La8CoIrPt2 (P2/m) by DFT (r2SCAN) => total magnetic moment per atom 0.00 Bohr magnetons per atom
CsK2AgBr4 (Cmcm) by r2SCAN+rVV10 => hole mass parallel to the c-axis 1.5 m0, m*h,a 3.0 m0, effective mass of holes in the b direction 42 m0
MgZr5N6 (C2/m) by linear response in r2SCAN => total EPC strength 0.63
Ni2FePdO6 (R3) by DFT (r2SCAN) => spin polarization P at the Fermi energy -99 %